B19 WIr (Pmma) (+1.5% biaxial strain in the (001) plane, other dimensions held) was studied in DFT (PBEsol), where its average distance from each atom to its closest neighbor equals 2.747 Å, its shortest W–neighbor distance in the first coordination shell equals 2.747 Å and its d_max from W to its first coordination shell equals 2.804 Å.
Si-I was studied in DFT-LDA, where its one-third of the trace of the high-frequency dielectric tensor equals 13.37, its long-wavelength index of refraction (isotropic average) equals 3.657 and its refractive index difference ne − no equals 0.000. Experiment gives it an electronic permittivity of 11.68 and a refractive index of 3.4 (infrared).
Within HSE06 hybrid DFT, ScSbO4 (P2/c) is found to have a calculated bandgap energy of 4.88 eV.
In2Tl3F7 (Amm2) was studied in r2SCAN meta-GGA, where its mass density equals 7.28 g/cm^3, its decomposition energy (negative if stable) equals 9 meV/atom and its cohesive energy of the solid equals 3.65 eV per atom.
Within r2SCAN meta-GGA, BaPdSb (Pnma) is found to have a magnetic moment per atom of 0.00 Bohr magnetons per atom.
LaKS2 (R-3m) (+1.5% isotropic strain within the (0001) plane) was studied in PET-OMAD-S (machine-learned potential), where its minimum optical phonon frequency ω_min at the Γ point (imaginary modes negative) equals 86.07 cm⁻¹, its isotropic average of the lattice thermal conductivity tensor at 300 K equals 1.341 W m⁻¹ K⁻¹, its in-plane (⊥ c) lattice thermal conductivity at 300 K equals 1.409 W m⁻¹ K⁻¹, its c-axis component of the lattice thermal conductivity tensor at 300 K equals 1.205 W m⁻¹ K⁻¹ and its direction-averaged lattice contribution to the thermal conductivity at 300 K with every element isotopically pure equals 1.343 W m⁻¹ K⁻¹.
TlYb3 (Pm-3m) was studied in r2SCAN meta-GGA, where its magnetic moment per atom equals 0.18 Bohr magnetons per atom.
Within DFT (PBEsol), delta-Al3Pd2 (P-3m1) is found to have a DOS within ~0.2 eV of EF of 0.233 states/eV per atom, an intraband plasma frequency ωp (isotropic average) of 5.851 eV, a basal-plane Drude plasma energy ħω_p of 6.233 eV, a free-carrier plasma energy in the c direction of 5.001 eV, a bulk resistivity × MFP, directional mean of 14.05 10⁻¹⁶ Ω m² and a ρ0λ within the basal plane of 12.51 10⁻¹⁶ Ω m².
Within r2SCAN meta-GGA, HfN (P6_3/mmc) is found to have a mass density of 13.55 g/cm^3, a decomposition energy (negative if stable) of 152 meV/atom, a cohesive energy of the solid of 7.34 eV per atom and a total DOS at the Fermi energy of 0.17 per eV per atom. As measured, HfN (Fm-3m) has a cohesive energy of 8.04 eV per atom. As measured, HfN (cubic, Fm-3m) has a density of 13.8 g/cm³ (298 K).
AlNaK4S4 (I222) was studied in a calculation of effective masses (r²SCAN on HSE06's structure, without spin-orbit coupling), where its avg. mh* equals 3.65 m_0, its electron DOS mass equals 0.36 m_0, its smallest principal value of the conduction-band effective mass tensor equals 0.33 m_0, its heaviest principal electron mass equals 0.42 m_0, its energy separation to the next conduction band at the CBM equals 1.64 eV and its valence-band DOS effective mass equals 4.40 m_0.
Within r2SCAN meta-GGA, Bi2NiPdY2 (R3m) is found to have a unit-cell edge length a of 4.649 Å and a unit-cell parameter c of 22.79 Å.
Be3O2F2 (Cmc2_1) was studied in r2SCAN meta-GGA, where its cell volume per atom equals 8.2 A^3/atom.